HgSnSeTe [P4/mmm] / PET-OMat-S (machine-learned potential) / unit cell volume: 114.9 Å³ / number of atoms in the cell: 4 / volume per atom: 28.72 Å³
Ta2Ru [I4/mmm] / revTPSS / unit cell volume (6 atoms): 97.80 Å³
Ti₅Ge₃ [P6₃/mcm, No. 193] / PBE+D3 / unit cell volume: 248.8 Å³ / number of atoms in the cell: 16 / volume per atom: 15.55 Å³
PdSr₂O₃ [Immm, No. 71] / r2SCAN / unit cell volume: 181.8 Å³ / number of atoms in the cell: 12
CuSc₂N [R3̄m, No. 166] / r2SCAN / unit cell volume (hexagonal axes, 12 atoms): 177.7 Å³
Au₃Ir₂Pt [P4mm, No. 99] / PET-MAD-S 1.6 (machine-learned potential) / unit cell volume (6 atoms): 96.57 Å³
Rh4Co5Ni [P-6m2] / PBEsol / unit cell volume (Z = 1): 118.6 Å³ / volume per atom: 11.86 Å³
CoYH₆ [R3̄m, No. 166] / SevenNet-l3i5 (machine-learned potential) / unit cell volume (hexagonal axes): 175.5 Å³ / number of atoms in the cell: 24 / volume per atom: 7.312 Å³